Simulation summary

guyanaite (CrO2H) (Pmn21) was studied in r2SCAN+U, where its average volume of chromium atoms by Bader partitioning equals 7.7 Å³, its average volume of oxygen atoms by Bader partitioning equals 11.2 Å³ and its average volume of hydrogen atoms by Bader partitioning equals 1.1 Å³.
LaRu2Al2B (lanthanum ruthenium aluminum boride) (P4/mmm) was studied in r²SCAN, where its average volume of lanthanum atoms by Bader partitioning equals 21.9 Å³, its average volume of ruthenium atoms by Bader partitioning equals 22.5 Å³, its average volume of aluminum atoms by Bader partitioning equals 12.4 Å³ and its average volume of boron atoms by Bader partitioning equals 9.1 Å³.
Within r2SCAN+U, ZnFe2F6 (P42/mnm) is found to have an average volume of zinc atoms by Bader partitioning of 8.7 Å³, an average volume of iron atoms by Bader partitioning of 9.8 Å³ and an average volume of fluorine atoms by Bader partitioning of 13.3 Å³.
La6Ru2IrAu (R3) was studied in r²SCAN, where its average volume of lanthanum atoms by Bader partitioning equals 28.0 Å³, its average volume of ruthenium atoms by Bader partitioning equals 33.0 Å³, its average volume of iridium atoms by Bader partitioning equals 34.5 Å³ and its average volume of gold atoms by Bader partitioning equals 36.6 Å³.